Computed values

| Compound | Symmetry | Functional | Slowest magnon speed [km/s] |
|---|---|---|---|
| monoclinic C<sub>12</sub>H<sub>8</sub>Cl<sub>2</sub>FeN<sub>4</sub> | P2<sub>1</sub>/c | r²SCAN+rVV10 | 0.24 |